1. NdRhGe₂ (#63): DFT (r2SCAN) λ at the reflectance dip 430 nm, reflectance at the dip 38 %
2. Y₃Pt₂AuZn₃ (#189): DFT (r2SCAN) λ at the reflectance dip 610 nm, reflectance at the dip 43 %
3. Cs₂Bi₃ (#69): r²SCAN+rVV10 λ at the reflectance dip 480 nm, reflectance at the dip 30 %
4. B20 MnSi: DFT (r2SCAN) λ at the reflectance dip 660 nm, reflectance at the dip 45 %
5. ScRhPtCu (#216): DFT (r2SCAN) λ at the reflectance dip 410 nm, reflectance at the dip 44 %
6. orthorhombic SrNbO₃: DFT (r2SCAN) λ at the reflectance dip 500 nm, reflectance at the dip 0.0 %
7. AgTe₂Se (#107): r²SCAN+rVV10 λ at the reflectance dip 560 nm, reflectance at the dip 70 %
8. YCu₂Sb₂O₄S₂ (#139): r²SCAN+rVV10 λ at the reflectance dip 470 nm, reflectance at the dip 21 %
9. Sc₃Rh₃GeAs₂ (#189): DFT (r2SCAN) λ at the reflectance dip 620 nm, reflectance at the dip 42 %
10. Ti5CoNi4 (P4/mmm): DFT (r2SCAN) λ at the reflectance dip 630 nm, reflectance at the dip 38 %